First-principles data

With r²SCAN, we obtain for Cr6CN3 (space group R3) a magnetic moment per formula unit of 0.00 μB.